{"compound": "RaHgAs₂O₇", "space_group": "P1̄", "method": "r2SCAN", "average volume of radium atoms by Bader partitioning [Å3]": 27.8, "average volume of mercury atoms by Bader partitioning [Å3]": 19.1, "average volume of arsenic atoms by Bader partitioning [Å3]": 7.9, "average volume of oxygen atoms by Bader partitioning [Å3]": 15.7}
{"compound": "Ba₂ZrF₈ (barium zirconium fluoride)", "space_group": "Pnma", "method": "r2SCAN", "energy above the hull (EAH) [meV atom⁻¹]": 0.0, "E_coh [eV per atom]": 5.74, "density [g/cm3]": 5.31}
{"compound": "RbYCu₂Sb₂ (rubidium yttrium copper antimonide)", "space_group": "P3̄m1", "method": "r2SCAN+rVV10", "intraband plasma frequency [eV]": 2.15, "Fermi-surface rms average of vF [×10⁵ m/s]": 4.91, "interconnect figure of merit ρλ [×10⁻¹⁶ Ω m²]": 60.6, "ωp,min [eV]": 0.30, "largest principal plasma frequency [eV]": 2.62, "ρλ along the most favorable axis [×10⁻¹⁶ Ω m²]": 41.0}
{"compound": "germanium-III", "method": "r2SCAN", "largest linear electro-optic coefficient [pm/V]": 0.07, "maximum n³r [pm/V]": 8.27, "largest n³r divided by the dielectric constant along the field [pm/V]": 0.29}
{"compound": "K2CuHCl6", "space_group": "P21/c", "method": "r2SCAN+rVV10", "energy above the hull (EAH) [meV atom⁻¹]": 28, "E_coh [eV per atom]": 2.92, "density [g/cm3]": 2.43}
{"compound": "TiZrO4", "space_group": "C2/m", "system": "-3% uniaxial strain along [001]", "method": "v2-sregTM", "remark": "doubtful", "hole effective mass mh* harmonically averaged over directions [m_e]": 3.252}
{"compound": "YAg2Zn2", "space_group": "C2/m", "method": "r2SCAN", "principal EFG component Vzz at the Y site [×10²¹ V/m²]": 4.46, "ηQ(Y)": 0.14, "principal EFG component Vzz at the Ag site [×10²¹ V/m²]": 4.69, "ηQ(Ag)": 0.12, "principal EFG component Vzz at the Zn site [×10²¹ V/m²]": -2.68, "ηQ(Zn)": 0.06}
{"compound": "LiAgIn₂S₄ (lithium silver indium sulfide)", "space_group": "I4̄", "method": "r2SCAN+rVV10", "density [g/cm3]": 4.20, "formation energy with respect to competing phases [meV atom⁻¹]": 0, "E_coh [eV per atom]": 3.64}
{"compound": "Co₃Mn₃Nb₂O₁₆ (cobalt manganese niobium oxide)", "space_group": "P1", "method": "r2SCAN+U shifted to the HSE06 gap", "refractive index at 589 nm for light polarized nearly perpendicular to the ab plane": 2.59, "refractive index at 589 nm for light polarized at 8° to b": 2.69, "refractive index at 589 nm nearly normal to the bc plane": 2.77}
{"compound": "RbU(SO₄)₂", "space_group": "P6₃/mmc", "method": "HSE06", "calculated band gap [eV]": 3.3}
{"compound": "intermetallic Ti₂Ir₃RhSn₂", "space_group": "C222", "method": "PBEsol", "calculated band gap [eV]": 0.0}
{"compound": "Sr2AlHO3", "space_group": "I4mm", "method": "r2SCAN", "principal EFG component Vzz at the Al site [×10²¹ V/m²]": 1.46, "ηQ(Al)": 0.00, "absolute value of the nuclear quadrupole coupling constant of aluminum [MHz]": 5.18, "highest nuclear quadrupole resonance frequency of aluminum [MHz]": 1.55, "principal EFG component Vzz at the H site [×10²¹ V/m²]": 0.066, "ηQ(H)": 0.00}
{"compound": "intermetallic NbMoPd₆", "space_group": "Pmm2", "method": "r2SCAN", "shortest Pd–Pd distance [Å]": 2.70, "shortest Mo–Pd bond length [Å]": 2.72, "shortest Nb–Pd bond length [Å]": 2.73}
{"compound": "Ca2Rh3IrGa4", "space_group": "P-4m2", "method": "r2SCAN", "average volume of calcium atoms by Bader partitioning [Å3]": 13.5, "average volume of rhodium atoms by Bader partitioning [Å3]": 22.9, "average volume of iridium atoms by Bader partitioning [Å3]": 23.6, "average volume of gallium atoms by Bader partitioning [Å3]": 15.4}
{"compound": "Cu₃AsS₄", "space_group": "P4̄3m", "method": "r2SCAN", "ΔHf [eV per atom]": -0.3, "lab value": "Cu3AsS4 (enargite, Pmn21): formation enthalpy -179 kJ/mol (298.15 K)"}
{"compound": "CsErSiS₄", "space_group": "P2₁2₁2₁", "method": "r2SCAN+rVV10", "remark": "without LO-TO splitting", "highest optical phonon frequency at Γ [cm^-1]": 573}
{"compound": "MnF₃·3H₂O", "space_group": "P2₁/c", "method": "r2SCAN+U+rVV10", "Curie–Weiss temperature [K]": 9.0}
{"compound": "P6/mmm VB2(10-11) on R-3m Bi2Te2S(0001)", "method": "r2SCAN+rVV10", "shortest nearest-neighbour distance across the interface [Å]": 2.65}
{"compound": "SrIrO₄ (strontium iridium oxide)", "space_group": "Pbcm", "method": "r2SCAN", "net magnetization [μ_B/atom]": 0.0}
{"compound": "YAu₂(SO₄)₄", "space_group": "C2/m", "method": "r2SCAN", "n(O 2p) per atom summed over filled states": 4.8, "occupied O 2p band center relative to the valence band maximum [eV]": -4.68}
{"compound": "(310) intermetallic TiRe₂FeAl₂ surface", "space_group": "C2/m", "method": "r2SCAN", "work function Φ [eV]": 4.6}
{"compound": "hexagonal lanthanum sesquioxide", "space_group": "P3̄m1", "system": "substitutional germanium impurity at the lanthanum site adjacent to a substitutional germanium impurity at the lanthanum site", "method": "PBE0", "remark": "some electrons of Ge_La–Ge_La(-4) may be the host's own; Ge_La–Ge_La(-4) may not be converged; the host may rearrange around Ge_La–Ge_La(-4)", "E(4−/2−) - E_VBM [eV]": 5.09}
{"compound": "MnSc2O4", "space_group": "Fd-3m", "method": "r2SCAN+U", "energy above the hull (EAH) [meV atom⁻¹]": 0.0, "density [g/cm3]": 4.01}
{"compound": "K₅PdO₂I", "space_group": "P4/mmm", "method": "r2SCAN+rVV10", "electron density-of-states effective mass [m_e]": 1.5, "CB effective density of states at 300 K [per cm³]": 4.6e+19, "E_CB2 − E_CB1 [eV]": 1.80, "effective mass of holes [m_e]": 9.8, "hole density-of-states effective mass [m_e]": 11, "effective valence band density of states (300 K) [per cm³]": 9.7e+20}